Calculated properties

* AmZrF6 (space group Cmme): r2SCAN meta-GGA energy separation to the next valence band of the same spin 0.00 eV